triclinic Co<sub>3</sub>Pt<sub>6</sub>Ni<sub>2</sub>Pd (space group P-1, no. 2) by vdW-DF-cx → calculated energy gap 0.0 eV
orthorhombic SrAs (space group Immm, no. 71), (110) surface plane by r2SCAN → surface energy 0.5 J/m2
rhombohedral HgInPSe (space group R3m, no. 160) by r²SCAN+rVV10 → n-type DOS effective mass 0.036 mₑ, effective density of states in the conduction band at room temperature 1.7e+17 per cm³, energy separation between the two lowest conduction bands 1.44 eV, hole eff. mass 0.47 mₑ, hole DOS effective mass 1.1 mₑ, effective density of states at the valence band edge at room temperature 3e+19 per cm³
monoclinic Ca<sub>2</sub>NiPtO<sub>6</sub> (space group P2<sub>1</sub>/c, no. 14), temp. 300 K by r²SCAN+U → cubic-to-harmonic force ratio in percent at classical thermal displacements 19, % of heat-carrying phonon scattering from 4ph processes 8, percentage of κ<sub>lat</sub> carried by phonon coherences 11
Ir2Sn2SeS (space group Pc), 2 + 2 superlattice by AM05 → effective mass of electrons 2.05 mₑ
hexagonal Sc<sub>3</sub>Mo<sub>2</sub>Si<sub>3</sub> (space group P6<sub>3</sub>/mcm, no. 193) by r2SCAN → ε<sub>2</sub>^inter(3 eV) 14, ε<sub>2</sub>^inter(5 eV) 9.8
tetragonal ordered Mg<sub>0.25</sub>Zn<sub>0.75</sub>Co (space group P4/mmm, no. 123) by rVV10 → density of electronic states g(E) within roughly 0.2 eV on either side of the Fermi level 1.403 states/eV per atom, spin polarisation near the Fermi level -77.50 %, maximum local spin moment 1.280 μB
trigonal SrZnMnF<sub>6</sub> (space group P312, no. 149) by r²SCAN+U → calculated smallest direct gap 3.63 eV
ZnGa2SiAs4 (space group I-42m), at 300 K by r2SCAN → median mean free path of heat-carrying phonons 260 nm, κ-weighted median phonon speed 2.7 km s⁻¹, median relaxation time of heat-carrying phonons 85 ps
monoclinic Pb<sub>2</sub>TiO(SeO<sub>3</sub>)<sub>2</sub>ClF (space group P2<sub>1</sub>, no. 4) by r2SCAN → Raman shift Δν̃ of the most intense peak 816 cm⁻¹, integrated intensity of the strongest Raman line as a percentage of the total 11, Raman efficiency dS/dΩ of the most intense line 230 ×10⁻⁹ per cm per sr, total Raman scattering efficiency S 2000 ×10⁻⁹ per cm per sr, average electronic dielectric constant 4.26
tetragonal FeNiCu<sub>2</sub> (space group I-4m2, no. 119) by MACE-MPA-0 (machine-learned potential) → isotropic shear modulus μ (Hill approximation) 70.92 GPa, polycrystalline Young's modulus (Hill) 186.7 GPa, c<sub>11</sub> 212.1 GPa, c<sub>12</sub> 134.2 GPa, c<sub>13</sub> 149.3 GPa, c<sub>33</sub> 239.5 GPa
Al(111) [Fm-3m]/VB<sub>2</sub>(10-12) [P6/mmm] stack, lattice match 4 by r²SCAN+rVV10 → work of separation per unit area 3.19 J/m2, d<sub>min</sub> (film–substrate) 2.14 Å, contact potential difference Φ(Al) − Φ(VB<sub>2</sub>) 0.313 eV
monoclinic Cu<sub>10</sub>Te<sub>4</sub>S<sub>13</sub> (space group Cm, no. 8), Te<sub>i</sub> center, defect formation energy minimized over growth conditions by r²SCAN with HSE06 band edges (remark: further charges may be stable) → E<sub>form</sub> (E<sub>F</sub> at midgap) 1.56 eV
orthorhombic La<sub>2</sub>PuO<sub>6</sub> (space group Immm, no. 71) by r²SCAN+U → hull distance 75 meV per atom, volumetric mass density 8.04 g/cm³
monoclinic La<sub>2</sub>Mg<sub>3</sub>Ni<sub>2</sub>Ga (space group Cm, no. 8) by r2SCAN → unscreened plasma energy of the conduction electrons 2.58 eV, lowest principal unscreened plasma frequency 1.87 eV, lowest plasmon energy 12.17 eV, quasi-static Q<sub>LSPR</sub> (−ε<sub>1</sub>/ε<sub>2</sub>) at 633 nm 0.04, solar absorptance at zero transmittance 41 %, visible transmittance T<sub>vis</sub> at a film thickness of 10 nm 19 %
Ca2LaGe4 (space group Immm) by r2SCAN → density of electronic states at ε<sub>F</sub> 0.44 per eV per atom
tetragonal Fe<sub>2</sub>IrGa (space group P4/mmm, no. 123), 193Ir Mössbauer spectrum by r2SCAN → Ir isomer shift δ (vs. Ir metal) 0.07 mm/s
tetragonal NiPd<sub>3</sub>Se<sub>4</sub> (space group P4<sub>2</sub>/m, no. 84) by r2SCAN → plasma frequency ω<sub>p</sub> 0.38 eV, v<sub>F</sub>,rms 1.80 ×10⁵ m/s, λ × ρ<sub>0</sub> 708 ×10⁻¹⁶ Ω m², plasma frequency along the direction where it is lowest 0.32 eV, max. plasma freq. 0.41 eV, product of bulk resistivity and mean free path (ρ<sub>0λ</sub>) along the optimal axis 660 ×10⁻¹⁶ Ω m²
stannite-type Cu<sub>2</sub>ZnSnSe<sub>4</sub>, holes by r²SCAN+SOC (remark: The undoped crystal's own electrons and holes change the coefficient by 10 μV/K or more up to 10¹⁹ per cm³ at 300 K, up to 10²⁰ at 600 K and up to 10²⁰ at 900 K, and the second set's often at heavier doping and lower temperature too. Those values, of which some even have their sign reversed, hang on the gap, and on giving electrons and holes the same relaxation time. r2SCAN usually makes a gap too narrow. HSE06 gives these bands a gap of 0.57 eV) → Seebeck coefficient (1e+18 cm⁻³ doping, 300 K) -41 uV/K, Seebeck coefficient (1e+19 cm⁻³ doping, 300 K) 154 uV/K, Seebeck coefficient (1e+20 cm⁻³ doping, 300 K) 159 uV/K, Seebeck coefficient (1e+21 cm⁻³ doping, 300 K) 62 uV/K
orthorhombic KAlH<sub>4</sub> (space group Pnma, no. 62) by r2SCAN → electron mass parallel to the b-axis 0.66 mₑ, m<sub>e</sub>* along c 0.67 mₑ, electron effective mass along a 1.1 mₑ
β-Li2TiO3 (space group C2/c) by r2SCAN (remark: without LO-TO splitting) → ω<sub>max</sub>(Γ) 734 cm⁻¹
tetragonal Cr<sub>2</sub>Rh<sub>9</sub>Cu (space group P4/mmm, no. 123) by r2SCAN → logarithmic volume derivative of the magnetic moment 1.60, bulk modulus B 239 GPa
cubic CaAg<sub>4</sub>Sn<sub>12</sub> (space group Im-3, no. 204) by r2SCAN → distance between the nearest silver and tin atoms 2.76 Å, distance between the nearest calcium and tin atoms 3.70 Å
InGaN (12.5% In)–AlGaN (25% Al) heterointerface grown on GaN(10−10) by HSE06+SOC → conduction-band edge of Al<sub>0.25</sub>Ga<sub>0.75</sub>N above that of In<sub>0.125</sub>Ga<sub>0.875</sub>N 0.544 eV, calculated E<sub>g</sub>(In<sub>0.125</sub>Ga<sub>0.875</sub>N) 2.77 eV, calculated E<sub>g</sub>(Al<sub>0.25</sub>Ga<sub>0.75</sub>N) 3.62 eV